Simulation summary

Compound  Symmetry  System  Method  Result
rhombohedral Cd4 Se4 Sn1 Te1  R3m, no. 160  +2.4% biaxial (0001) strain at constant perpendicular cell length  DFT (PBEsol)  mean density of states in a window of roughly ±0.2 eV centred on EF 0.146 states/eV per atom; strain-induced change in total energy 11.25 meV per atom; average in-plane normal stress (+ tensile, − compressive) 3.166 GPa
trigonal C3 Nb2 Ta3 Ti1  P3m1, no. 156  -  DFT (PBEsol)  mean density of states in a window of roughly ±0.2 eV centred on EF 0.540 states/eV per atom
rhombohedral B6 Ta1 W2  R-3m, no. 166  -1% [11-20] uniaxial strain  WC  mean density of states in a window of roughly ±0.2 eV centred on EF 0.304 states/eV per atom
cubic Ba2 Ni1 Pt1 S6  Fm-3m, no. 225  pressure: 2 GPa  hybrid DFT (HSE06)  mean density of states in a window of roughly ±0.2 eV centred on EF 0.649 states/eV per atom